Computed values

O2 Se1 Y2 in P$\bar{3}$m1, evaluated at temperature T = 600 K
functional: r2SCAN
wavenumber below which modes carry 50% of the heat in a polycrystal with 100 nm grains: 105 cm-1
wavenumber below which modes carry 90% of the heat in a polycrystal with 100 nm grains: 168 cm-1

Ca2 Mo1 O6 Zn1 in P2$_1$/c, evaluated at temperature T = 300 K
functional: r2SCAN
wavenumber below which modes carry 50% of the heat in a polycrystal with 100 nm grains: 86 cm-1
wavenumber below which modes carry 90% of the heat in a polycrystal with 100 nm grains: 253 cm-1